DFT results

Pt8Pd2Cr (space group C2/m) by r²SCAN → elastic stiffness constant C46 -1.5 GPa
Ag3Bi7S12 (space group C2/m) by r²SCAN → elastic stiffness constant C46 0.5 GPa
C7H15ClN2O4 (space group P1) by r2SCAN+rVV10 → elastic stiffness constant C44 10.4 GPa, elastic stiffness constant C55 9.4 GPa, elastic stiffness constant C66 6.7 GPa, elastic stiffness constant C14 0.8 GPa, elastic stiffness constant C15 -0.9 GPa, elastic stiffness constant C16 1.5 GPa
WLi4O5 (space group P-1) by r²SCAN → elastic stiffness constant C24 -26.0 GPa, elastic stiffness constant C25 14.0 GPa, elastic stiffness constant C26 18.4 GPa, elastic stiffness constant C34 17.4 GPa, elastic stiffness constant C35 -21.4 GPa, elastic stiffness constant C36 14.5 GPa